Calculated properties

PBE predicts that ordered ZnS0.5Te0.5 in R3m, #160 has a unit cell volume (hexagonal axes) of 296.8 Å³ and a number of atoms in the cell of 12.